[DFT-r2SCAN] BaCu2GeS3Se (P1), -2% biaxial strain in the (100) plane: lowest zone-centre optic mode frequency (negative when imaginary) = 30.66 cm^-1
[DFT-r2SCAN] ThFeP (P63/mmc): formation energy per atom = -0.89 eV per atom
[PET-OMAD-S (machine-learned potential)] Mg2SeTe (I-42d): lowest zone-centre optic mode frequency (negative when imaginary) = 50.95 cm^-1
[Boltzmann equation in r²SCAN, with Os's mass set to 101.1] OsSn (P213), temperature: 300, mass of: Os, mass: 101.1: wave-like tunneling fraction of the lattice thermal conductivity at 300 K from the Boltzmann transport equation in r2SCAN with the mass of one element altered = 3.73 %, four-phonon scattering fraction for heat-carrying modes at 300 K from the Boltzmann transport equation with r2SCAN and an altered atomic mass for one element = 4.9 %, phonon MFP at 50% κ_L accumulation at 300 K from the r2SCAN BTE with the atomic mass of one element modified = 17.2 nm, a-axis lattice thermal conductivity κ_lat at 300 K with mass substitution on one element (r2SCAN, phonon BTE) = 4.43 W/(m K), phonon thermal conductivity along the b axis at T = 300 K from r²SCAN Boltzmann transport calculations with the mass of one atomic species modified = 4.43 W/(m K), κ_L along c at 300 K (r2SCAN BTE, mass of one atomic species changed) = 4.43 W/(m K)
[DFT-r2SCAN] Ta4Ge (C2): mean atomic volume = 17.6 Å^3/atom
[WC] Ba2TlPCl2 (P-6m2), +1.5% biaxial strain parallel to (0001): theoretical band-gap energy = 0.53 eV
[r²SCAN+rVV10] Pm-3m YbHg(110)/R-3m Sb2Te2Se(0001) stack (remark: this method failed a lab check: work of separation): interface separation energy = 0.97 J/m^2
[DFT-r2SCAN] Gd2Zn6Ge3 (P-62m): Ge quadrupolar coupling magnitude = 17.5 MHz, highest zero-field quadrupole resonance frequency of the Ge nuclei = 2.89 MHz
[DFT-r2SCAN] Ta11Ru (Immm): maximum ρλ over the transport axes = 9.26 ×10⁻¹⁶ Ω m²
[DFT-r2SCAN] Sc2IrZn (Fm-3m), Mössbauer signal from 193Ir nuclei: Ir Mössbauer isomer shift with respect to iridium metal = 1.89 mm/s, iridium quadrupole splitting Δ = 0.00 mm/s
[DFT (LDA)] sodium aluminum hydride (Cmcm): formation energy per atom = -0.21 eV per atom; vs observed: NaAlH4 (I41/a): formation enthalpy -115.5 kJ/mol (298 K)
[DFT-r2SCAN] Rb2NaMgF6 (Fm-3m): mean Bader charge on rubidium atoms = 0.91 e, mean Bader charge on sodium atoms = 0.90 e, mean Bader charge on magnesium atoms = 1.79 e, mean Bader charge on fluorine atoms = -0.75 e